When CaYMn2O6 (Pmn21) is calculated with r²SCAN+U, the elastic constant (C44) is 53.7 GPa, the elastic constant (C55) is 95.0 GPa and the elastic constant (C66) is 116 GPa. When CaLaCo4Ge4 (No. 123) is calculated with r²SCAN, the elastic constant (C11) is 189 GPa, the elastic constant (C12) is 37.0 GPa, the elastic constant (C13) is 67.1 GPa, the elastic constant (C33) is 142 GPa, the elastic constant (C44) is 64.8 GPa and the elastic constant (C66) is 62.1 GPa. When Mg4IrPt3 (No. 123) is calculated with r²SCAN (remark: elastically unstable), the elastic constant (C11) is 119 GPa, the elastic constant (C12) is 177 GPa, the elastic constant (C13) is 117 GPa, the elastic constant (C33) is 207 GPa, the elastic constant (C44) is 90.0 GPa and the elastic constant (C66) is 95.4 GPa. When CoRhF6 (No. 5) is calculated with r²SCAN+U, the elastic constant (C46) is 5.2 GPa. We ran r²SCAN+rVV10 on C7H16F3NO3S (P-1) and found that its elastic constant (C44) is 1.7 GPa, its elastic constant (C55) is 5.9 GPa, its elastic constant (C66) is 4.5 GPa, its elastic constant (C14) is 0.6 GPa, its elastic constant (C15) is 0.9 GPa and its elastic constant (C16) is 0.3 GPa. We ran r²SCAN+rVV10 on C10H10N2O2S (No. 9) and found that its elastic constant (C46) is 1.5 GPa. When AgZn2F5 (Cmcm) is calculated with r²SCAN, the elastic constant (C44) is 14.8 GPa, the elastic constant (C55) is 25.8 GPa and the elastic constant (C66) is 17.1 GPa. We ran r²SCAN+U on CoP2O7 (P-1) and found that its elastic constant (C24) is 2.6 GPa, its elastic constant (C25) is 19.8 GPa, its elastic constant (C26) is -11.2 GPa, its elastic constant (C34) is 9.8 GPa, its elastic constant (C35) is -12.3 GPa and its elastic constant (C36) is -20.5 GPa. We ran r²SCAN on Sc4NiRh2 (No. 166) and found that its elastic constant (C11) is 167 GPa, its elastic constant (C12) is 80.7 GPa, its elastic constant (C13) is 88.5 GPa, its elastic constant (C33) is 144 GPa, its elastic constant (C44) is 56.1 GPa and its elastic constant (C14) is 18.6 GPa. We ran r²SCAN on SrZn2N2 (No. 164) and found that its elastic constant (C11) is 225 GPa, its elastic constant (C12) is 55.8 GPa, its elastic constant (C13) is 75.2 GPa, its elastic constant (C33) is 238 GPa, its elastic constant (C44) is 86.1 GPa and its elastic constant (C14) is -6.8 GPa. We ran r²SCAN+U on Ba2YFeO5 (No. 14) and found that its elastic constant (C44) is 51.0 GPa, its elastic constant (C55) is 35.0 GPa, its elastic constant (C66) is 41.5 GPa, its elastic constant (C15) is 30.0 GPa, its elastic constant (C25) is 8.4 GPa and its elastic constant (C35) is 11.1 GPa. We ran r²SCAN on AgBi2NbO6 (No. 14) and found that its elastic constant (C46) is 3.7 GPa. We ran r²SCAN+U on NiIr3O6 (No. 10) and found that its elastic constant (C46) is 5.2 GPa. We ran r²SCAN on manganese aluminum (MnAl) (No. 51) and found that its elastic constant (C11) is 217 GPa, its elastic constant (C12) is 61.4 GPa, its elastic constant (C13) is -3.5 GPa, its elastic constant (C22) is 147 GPa, its elastic constant (C23) is 71.8 GPa and its elastic constant (C33) is 178 GPa. We ran r²SCAN on SrInF5 (No. 15) and found that its elastic constant (C46) is -9.7 GPa. When Pt2Cu3Au3 (No. 71) is calculated with r²SCAN, the elastic constant (C44) is 39.2 GPa, the elastic constant (C55) is 66.9 GPa and the elastic constant (C66) is 65.8 GPa.